DFT results

Calculations on Y<sub>2</sub>Ir<sub>4</sub>ZnGa<sub>3</sub> in P-4m2, No. 115 with r²SCAN yield a unit cell volume (Z = 1) of 178.5 Å³.